Computed values

1. B2 thorium monoselenide (ThSe): r²SCAN, harmonic r2SCAN first phonon gap ω_top/ω_bottom (no gap = 1) 1, E_ZPE (r2SCAN) 21.6 meV atom⁻¹, S_vib(298 K, r2SCAN) 81.4 J/(mol K)